{"compound": "Zn3CuO4", "space_group": "Pm-3m", "method": "rVV10", "volume of the unit cell (Z = 1) [Å³]": 81.22}
{"compound": "Ba₅Ti₂Tc₂O₁₃ (barium titanium technetium oxide)", "space_group": "Cmcm", "method": "r²SCAN", "volume of the unit cell (Z = 4) [Å³]": 1210}
{"compound": "Fe7Ni2", "space_group": "P-31m", "method": "GGA-PBEsol", "remark": "doubtful: the cell isn't fully relaxed", "volume of the unit cell (Z = 1) [Å³]": 90.96}
{"compound": "Ti2GeSi", "space_group": "Pmma", "method": "LDA", "volume of the unit cell (8 atoms) [Å³]": 132.5, "volume per atom [Å³]": 16.56}